DFT results

We ran r2SCAN on Ba2Mg3F10 (space group #12) (at a temperature of 300 K) and found that its frequency at 50% cumulative lattice thermal conductivity for 100 nm grains is 54 cm^-1 and its frequency at 90% cumulative lattice thermal conductivity for 100 nm grains is 318 cm^-1.
When Ba2Y3Si2O8F5 (space group #32) (at a temperature of 600 K) is calculated with r2SCAN, the frequency at 50% cumulative lattice thermal conductivity for 100 nm grains is 45 cm^-1 and the frequency at 90% cumulative lattice thermal conductivity for 100 nm grains is 494 cm^-1.
When stannite copper iron tin sulphide (at a temperature of 300 K) is calculated with r2SCAN, the frequency at 50% cumulative lattice thermal conductivity for 100 nm grains is 51 cm^-1 and the frequency at 90% cumulative lattice thermal conductivity for 100 nm grains is 102 cm^-1.
We ran r2SCAN on Sr3CaO4 (space group #65) (at a temperature of 300 K) and found that its frequency at 50% cumulative lattice thermal conductivity for 100 nm grains is 91 cm^-1 and its frequency at 90% cumulative lattice thermal conductivity for 100 nm grains is 215 cm^-1.
We ran r2SCAN on Ca3Cu2Zn2P4 (space group #164) (at a temperature of 600 K) and found that its frequency at 50% cumulative lattice thermal conductivity for 100 nm grains is 80 cm^-1 and its frequency at 90% cumulative lattice thermal conductivity for 100 nm grains is 142 cm^-1.
We ran r2SCAN+rVV10 on CsAs4O6I (space group P6/mmm) (at 600 K) and found that its frequency at 50% cumulative lattice thermal conductivity for 100 nm grains is 113 cm^-1 and its frequency at 90% cumulative lattice thermal conductivity for 100 nm grains is 226 cm^-1.
When La3AgSiS7 (space group #173) (at a temperature of 600 K) is calculated with r2SCAN, the frequency at 50% cumulative lattice thermal conductivity for 100 nm grains is 46 cm^-1 and the frequency at 90% cumulative lattice thermal conductivity for 100 nm grains is 100 cm^-1.
When TlTbTe2 (space group #166) (at a temperature of 300 K) is calculated with r2SCAN+rVV10, the frequency at 50% cumulative lattice thermal conductivity for 100 nm grains is 32 cm^-1 and the frequency at 90% cumulative lattice thermal conductivity for 100 nm grains is 115 cm^-1.
We ran r2SCAN+rVV10 on KGdGeS4 (space group #4) (at a temperature of 600 K) and found that its frequency at 50% cumulative lattice thermal conductivity for 100 nm grains is 35 cm^-1 and its frequency at 90% cumulative lattice thermal conductivity for 100 nm grains is 129 cm^-1.
We ran r2SCAN on barite (barium sulphate) (at a temperature of 300 K) and found that its frequency at 50% cumulative lattice thermal conductivity for 100 nm grains is 47 cm^-1 and its frequency at 90% cumulative lattice thermal conductivity for 100 nm grains is 175 cm^-1.
When Ti2Pd2InSb (space group #122) (at a temperature of 300 K) is calculated with r2SCAN, the frequency at 50% cumulative lattice thermal conductivity for 100 nm grains is 66 cm^-1 and the frequency at 90% cumulative lattice thermal conductivity for 100 nm grains is 121 cm^-1.
We ran r2SCAN on delta-ATH (at a temperature of 300 K) and found that its frequency at 50% cumulative lattice thermal conductivity for 100 nm grains is 141 cm^-1 and its frequency at 90% cumulative lattice thermal conductivity for 100 nm grains is 272 cm^-1.